r2SCAN+rVV10 run on NbSbAs2O8 (Pc), non-spin-polarized finished: mean atomic volume = 12.8 Å³ per atom
r2SCAN with HSE06 band edges run on olivine-type Mg2SiS4, silicon vacancy (V_Si), at the chemical potential limit most favorable to the defect (remark: further charges may be stable) finished: formation energy E_f of the defect with charge +3 for a Fermi level at the top of the valence band = 0.10 eV, formation energy E_f of the defect with charge +2 for a Fermi level at the top of the valence band = -0.54 eV, formation energy E_f of the defect with charge +1 for a Fermi level at the top of the valence band = 0.74 eV, formation energy E_f of the defect with charge 0 for a Fermi level at the top of the valence band = 2.37 eV, formation energy E_f of the defect with charge -1 for a Fermi level at the top of the valence band = 5.41 eV, formation energy E_f of the defect with charge -2 for a Fermi level at the top of the valence band = 7.46 eV
r²SCAN run on Th2Pd2In (P4/mbm) finished: real part of the relative permittivity at 633 nm = -1.7, dielectric loss factor ε″ at 633 nm wavelength = 19
r²SCAN run on Tl3FeO6 (Cmc2_1) finished: average Bader volume per Tl atom = 16.1 Å3, average Bader volume per Fe atom = 9.7 Å3, average Bader volume per O atom = 13.1 Å3
r2SCAN with HSE06 band edges run on Hf3TiO8 (P-1), interstitial oxygen (O_i) finished: zero-phonon transition energy for hole capture by the q = -1 defect = 2.45 eV, E_rel (h⁺ capture at q = -1) = 2.00 eV
HSE06 + spin-orbit coupling run on CsNiCl3-type CsCdBr3, hole carriers finished: maximum power factor divided by relaxation time at 300 K = 14 ×10¹⁰ W/(m K² s), maximum power factor divided by relaxation time at 600 K = 25 ×10¹⁰ W/(m K² s), maximum power factor divided by relaxation time at 900 K = 30 ×10¹⁰ W/(m K² s)
HSE run on Fr2Ga2As2O (C2/m) finished: lowest zone-center optical phonon frequency (negative if imaginary) = 35.41 1/cm
r2SCAN+U run on Ba2FeCmO6 (Fm-3m) finished: Im ε_inter at ħω = 0.5 eV = 15, Im ε_inter at ħω = 0.75 eV = 5.8, Im ε_inter at ħω = 1 eV = 3.4, Im ε_inter at ħω = 1.25 eV = 11, Im ε_inter at ħω = 1.5 eV = 8.0, Im ε_inter at ħω = 2 eV = 2.5
r2SCAN+rVV10 with HSE06 band edges run on SiSe2 (P2_1/c), phosphorus substitutional on silicon (P_Si), 4e site (0.36, 0.2, 0.36) finished: zero-phonon line for electron capture in charge state +1 = 1.63 eV, lattice relaxation energy for electron capture by the +1 charge state = 0.55 eV, ⟨ħω⟩ (e⁻ capture, initial q = +1) = 26 meV, lower bound on the HR factor for electron capture at charge +1 = 20.9, classical electron capture barrier for charge state +1 = 0.53 eV, luminescence peak if a centre of charge +1 captures an electron radiatively = 1.08 eV
r²SCAN run on Ba4SrIr (C2/c) finished: local magnetic moment on Ir = 0.03 μ_B
r2SCAN+rVV10 with HSE06 band edges run on tetragonal Bi2O2Se(112)/tetragonal K2PdCl4(201) heterojunction finished: ΔE_v (Bi2O2Se relative to K2PdCl4) = 1.73 eV
r²SCAN run on Zr8C4N3 (C2/m) finished: bare conduction-electron plasma energy E_p = 3.57 eV, smallest principal value of unscreened ħω_p = 3.39 eV, lowest bulk plasmon energy = 16.48 eV, plasmonic FOM (−Re ε/Im ε) at 633 nm = 0.01, total solar absorptance of an opaque surface = 49 %, daylight transmittance of a 10 nm film = 38 %
GGA-PBEsol run on Al16P10SiAs5 (P1), two dopants in close proximity (remark: doubtful) finished: calculated largest gap near E_F = 0.909 eV
r²SCAN run on AlInSbBi (Pmm2), biaxially strained by -2.4% in the (010) plane, cell otherwise fixed finished: strain-induced change in total energy = 13.04 meV/atom, half-trace of the in-plane stress tensor (compression negative) = -2.760 GPa
r2SCAN+U run on Sr2Cu2FeAlO7 (Ima2) finished: E_above_hull = 81 meV/atom, ρ_calc = 5.13 g/cm^3
r2SCAN+rVV10 run on trigonal Sc2C(0001) on hexagonal Zn(0001) finished: work of separation (WoS) = 2.26 J m⁻², shortest interatomic distance across the interface = 2.80 Å, contact potential difference (CPD) = -0.344 eV